monoclinic CeTl2Br2Cl4 in C2/m, #12 / r2SCAN+rVV10 / electrons per atom (filled shells, Tl 6s) 2.0 / band centre from the valence band top (filled shells, Tl 6s) -2.89 eV / electrons per atom (filled shells, Tl 6p) 0.7 / electrons per atom (filled shells, Ce 5d) 2.0 / electrons per atom (filled shells, Ce 4f) 1.0 / band centre from the valence band top (filled shells, Ce 4f) -0.91 eV